DFT results

## orthorhombic Ca1 Ga1 in Pnma
r²SCAN results
N(E_F): 0.59 per eV per atom

## tetragonal La2 Pd3 Rh1 Si4 in P-4m2
r²SCAN results
N(E_F): 0.52 per eV per atom

## orthorhombic Hg1 Se1 in Pmmn
r2SCAN+rVV10 results
N(E_F): 0.001 per eV per atom

## Sc2MgZr3 in Cmcm
r²SCAN results
N(E_F): 0.95 per eV per atom

## tetragonal Al2 Ir1 Pt1 Sr1 in P4/nmm
r²SCAN results
N(E_F): 0.37 per eV per atom

## trigonal Mg1 Sc2 in P-3m1
r²SCAN results
N(E_F): 0.56 per eV per atom

## SnTaS4 in C2/m
r2SCAN+rVV10 results
N(E_F): 0.44 per eV per atom

## tetragonal As1 In1 Ni5 in P4/mmm
r²SCAN results
N(E_F): 0.18 per eV per atom